First-principles data

At the DFT (r2SCAN) level, tetragonal Ga₂AuPtSr (#129) shows a unit-cell volume (Z = 2) of 205.3 Å³.
At the DFT (r2SCAN) level, ZrNbPt2Pd4 (P4/mmm) shows a unit-cell volume (Z = 1) of 126.4 Å³.